Computed values

When O8Pb2Ti3 in C2/m is calculated with r²SCAN with independent particles and HSE06's gap, at long wavelengths, the independent-particle birefringence Δn in the long-wavelength limit is 0.106 and the long-wavelength refractive index (IPA) is 2.25. We ran r²SCAN with independent particles and HSE06's gap, at long wavelengths on Be2In2O7Si2 in Pc and found that its independent-particle birefringence Δn in the long-wavelength limit is 0.220 and its long-wavelength refractive index (IPA) is 1.94. We ran r²SCAN+rVV10 with independent particles and HSE06's gap, at long wavelengths on ordered Ga0.5Al1.5Te3 in P1 and found that its independent-particle birefringence Δn in the long-wavelength limit is 0.090 and its long-wavelength refractive index (IPA) is 2.77.